First-principles data

At the r²SCAN level, ordered Ge0.25Si0.75 (space group P3m1) (-1.5% uniaxial strain along [0001]) shows an electron effective mass of 0.28 electron masses.
According to GGA-PBE, ordered AlP0.75As0.25 (space group P-4m2) has an electron effective mass of 0.31 electron masses.
According to GGA-PBE, RuIn3 (space group P4_2/mnm) (+1.5% uniaxial strain along [110]) (remark: doubtful: the gap is so narrow that the bands may be inverted) has an electron effective mass of 0.97 electron masses.
According to r2SCAN+D4, Ag2TeBr6 (space group R-3) has an electron effective mass of 2.46 electron masses.
At the r2SCAN+rVV10 level, TlBiS2 (space group R3m) shows an electron effective mass of 0.21 electron masses.
At the DFT-LDA level, TiSiC2 (space group P-4m2) (remark: doubtful: the gap is so narrow that the bands may be inverted) shows an electron effective mass of 0.49 electron masses.
According to r²SCAN, β-GaS (space group P63/mmc) has an electron effective mass of 0.64 electron masses.
At the r2SCAN+rVV10 level, Sr2Sn (space group Pnma) shows an electron effective mass of 0.25 electron masses.
At the LAK level, Li2PdO2 (space group Immm) (-1.5% uniaxial strain along [010]) shows an electron effective mass of 0.95 electron masses.
At the r²SCAN level, ordered Mg0.2Zn0.8O (space group P3m1) shows an electron effective mass of 0.26 electron masses.
At the PBEsol+D3 level, zincblende AlAs (space group F-43m) (-3.6% uniaxial strain along [110], other dimensions held) (remark: doubtful) shows an electron effective mass of 0.30 electron masses. As measured, unstrained AlAs (zincblende, F-43m) has an electron mass of 0.35 m_e (X minimum).
According to GGA-PBEsol, GaB2N2P (space group I-4m2) (+3.6% biaxial strain in the (001) plane, other dimensions held) (remark: doubtful) has an electron effective mass of 0.47 electron masses.
At the GGA-PBE level, Ga2AlN3 (space group I-4m2) shows an electron effective mass of 0.21 electron masses.
At the r²SCAN level, ordered Sc0.5Ga0.5N (space group P3m1) shows an electron effective mass of 0.27 electron masses.
According to GGA-PBEsol, zincblende InP (+1% biaxial strain in the (111) plane) has an electron effective mass of 0.04 electron masses. In experiments on unstrained InP (F-43m), the electron mass is 0.079 m_e (band edge).
At the GGA-PBEsol level, normal spinel MgAl2O4 shows an electron effective mass of 0.37 electron masses.